According to Boltzmann equation in PET-MAD, on a structure that the potential relaxed and DFT didn't, Ca<sub>2</sub>Pt<sub>3</sub>O<sub>8</sub> (space group R-3m) (temperature: 300) has a proportion of lattice thermal conductivity due to interband phonon tunnelling at 300 K (Boltzmann transport, machine-learned interatomic potential) of 1.24 %, a fraction of the scattering of heat-carrying phonons arising from four-phonon (4ph) processes at 300 K in a Boltzmann transport calculation with a machine learning interatomic potential (MLIP) of 3.1 %, a Λ at κ<sub>cum</sub>/κ<sub>L</sub> = 0.5 (MLP-based phonon BTE, 300 K) of 101.2 nm, an a-axis lattice thermal conductivity at 300 K (BTE, machine-learned potential) of 25.69 W/m·K, a lattice contribution to the thermal conductivity along b at 300 K (Boltzmann transport, ML interatomic potential) of 25.69 W/m·K and a c-axis lattice thermal conductivity at 300 K from the Boltzmann transport equation with a machine-learned potential of 13.25 W/m·K.